First-principles data

Q: What does AM05+U give for FrCrSe2 (R-3m) (remark: another spin order may be lower)?
A: The total magnetic moment is 3.0 μB/formula unit.

Q: What does DFT (r2SCAN) give for Ti10Ga3Sb3 (P-62m)?
A: The net moment is 0.00 μB/formula unit.